Simulation summary

In experiments on NiSO4 (orthorhombic (I), Cmcm), the density is 4.01 g/cm³ (X-ray density, X-ray diffraction). With r²SCAN+U, we obtain for NiSO₄ (No. 62) a ΔE_hull of 8 meV atom⁻¹ and a calculated density of 3.89 g/cm3.